Simulation summary

At the DFT (r2SCAN) level, NiCu8Zn3 [No. 6] shows an ωp of 6.92 eV, a Fermi velocity vF (rms) of 8.47 ×10⁵ m/s, a figure of merit ρ0λ of 9.12 ×10⁻¹⁶ Ω m², an ωp,min of 6.45 eV, a Drude plasma energy (maximum over directions) of 7.36 eV and a product of resistivity and electron mean free path along the most favourable axis of 8.62 ×10⁻¹⁶ Ω m². According to DFT (r2SCAN), amorphous Ge33Te35Se32 (remark: a learned potential made the glass) has a DC dielectric constant of 16.709.